1. stannite Cu<sub>2</sub>CdSnS<sub>4</sub> (I-42m), -1.2% strain applied along the [001] axis: PBE0 volume 21 Å3/atom
2. Lu<sub>0.375</sub>Sc<sub>0.625</sub>VO<sub>4</sub> (I4<sub>1</sub>/amd), statistically disordered mixed crystal: r2SCAN meta-GGA volume 12 Å3/atom
3. C<sub>18</sub>H<sub>13</sub>BrSe (P-1): r²SCAN+rVV10 volume 10 Å3/atom
4. WRh (Pmma): r2SCAN meta-GGA volume 15 Å3/atom
5. TiSn<sub>3</sub>Sb<sub>5</sub> (Pmmm): r²SCAN+rVV10 volume 27 Å3/atom
6. Hf<sub>3</sub>NiPt<sub>2</sub>AlSnSb (Imm2): r2SCAN meta-GGA volume 20 Å3/atom
7. TiNbS<sub>4</sub> (C2/m): GGA-PBEsol volume 21 Å3/atom
8. YCrO3 (Pnma), +0.8% uniaxial strain along [100]: r2SCAN meta-GGA (remark: not the ground state) volume 11 Å3/atom